{"formula": "Ca2Mg2Zn", "sg": "Cmc21", "xc": "DFT (r2SCAN)", "energy above hull [meV/atom]": 53, "cohesive energy [eV/atom]": 1.94, "states at Fermi level [per eV per atom]": 0.58, "unenhanced Sommerfeld coefficient [mJ/(mol K²)]": 6.80, "density [g/cm³]": 2.40}